DFT results

## ordered In2Se0.5S2.5 (Imma, No. 74), anion: S
DFT-r2SCAN results
energy change on hydrolysis to give H2S: 0.06 eV per H₂O